RuTaO5 in P-1
functional: r²SCAN+rVV10
net moment per formula unit: 0.00 μB

gamma-Ni$_{2}$SiO$_{4}$
functional: TASK
remark: other calculations of this phase find no net moment
magnetic moment per formula unit: 4.00 μB

LaCrSeO6 in P-31c
functional: r2SCAN meta-GGA
remark: other calculations of this phase find no net moment
magnetic moment: 3.00 μB per formula unit

Li$_{2}$MgGeO$_{4}$ in P2/c
functional: r2SCAN meta-GGA
net moment per formula unit: 0.00 μB

EuNi$_{4}$Au in F-43m
functional: r2SCAN meta-GGA
total spin moment: 4.58 μB per formula unit

Sc5Mg3 in P4/mmm
functional: r2SCAN meta-GGA
total spin moment: 0.00 μB/formula unit

YAuSb in F-43m
functional: r2SCAN meta-GGA
magnetic moment: 0.00 μB per formula unit

FeMoF$_{6}$ in Imma
functional: r²SCAN+U
remark: the magnetic order is undecided
net moment: 2.0 μB per formula unit

Y$_{2}$RhGa$_{3}$ in P6$_{3}$/mmc
functional: r2SCAN meta-GGA
magnetic moment per formula unit: 0.37 μB

HgMn3S2Te2 in R3m
functional: r²SCAN+rVV10
remark: not the ground state
net magnetic moment: 15.00 μB/formula unit

LiCaFeF$_{6}$ in P312
functional: r2SCAN meta-GGA
remark: the magnetic order is undecided
net moment per formula unit: 0.00 μB

Dy$_{2}$ScNbO$_{7}$ in Imma
functional: r2SCAN meta-GGA
remark: 4f moments left out
magnetic moment: 0.00 μB per formula unit

Bi3Ir8Sb5Se6S2 in R3
functional: r2SCAN meta-GGA
net moment per formula unit: 0.00 μB

MoTi2VO8 in Cmm2
functional: rSCAN
remark: another spin order may be lower
net moment: 3.0 μB/formula unit

SrRhPdO6 in P312
functional: HSE06 hybrid DFT
remark: other calculations of this phase find no net moment
magnetic moment per formula unit: 3.00 μB

MnGa$_{2}$F$_{6}$ in Pnma
functional: r2SCAN meta-GGA
total magnetic moment: 0.00 μB/formula unit

Zn$_{2}$InPN$_{4}$ in Pmn2$_{1}$
functional: r²SCAN+rVV10
total magnetic moment per formula unit: 0.00 μB

ilmenite-type MnGeO$_{3}$
functional: r²SCAN+U+rVV10
total spin moment per formula unit: 0.00 μB

HfTi$_{5}$Sn$_{3}$ in P6$_{3}$/mcm
functional: r2SCAN meta-GGA
total spin moment per formula unit: 0.00 μB

RbMn$_{2}$AsSe in I-4m2
functional: DFT (PBEsol)
remark: not the ground state
total magnetic moment: 8.34 μB/formula unit

GdCoH$_{6}$ in R-3m
functional: r2SCAN meta-GGA
net moment: 0.00 μB per formula unit

Hg$_{2}$RhTaO$_{6}$ in R32
functional: r2SCAN meta-GGA
total magnetic moment: 0.00 μB per formula unit

PtNO$_{2}$F$_{6}$ in Cmmm
functional: HISS
magnetic moment: 1.0 μB per formula unit

NaCaBiO$_{4}$ in P4$_{1}$22
functional: HSE06 hybrid DFT
total spin moment: 0.00 μB per formula unit

NiCd2In in P63/mmc
functional: r²SCAN+rVV10
total magnetic moment: 0.00 μB/formula unit

MgHgPb in I4mm
functional: r2SCAN meta-GGA
total spin moment: 0.00 μB/formula unit

EuNiF4 in Cmc21
functional: PBE+U
magnetic moment: 0.00 μB per formula unit

L12 Mn$_{3}$Ge
functional: GAM
remark: other calculations of this phase find no net moment
net magnetic moment per formula unit: 11.01 μB

BaV$_{2}$P$_{2}$ in I4/mmm
functional: DFT (PBEsol)
net moment: 0.00 μB/formula unit

(CF$_{4}$)(NOF$_{3}$) in R3m
functional: r²SCAN+rVV10
magnetic moment: 0.00 μB/formula unit

sursassite Mn$_{2}$Al$_{3}$Si$_{3}$O$_{11}$(OH)$_{3}$
functional: optB86b-vdW
remark: in its own antiferromagnetic order
net magnetic moment: 0.00 μB per formula unit

Bi$_{2}$Cu$_{2}$O$_{5}$Br in P4/mmm
functional: r²SCAN+rVV10
total spin moment: 0.00 μB per formula unit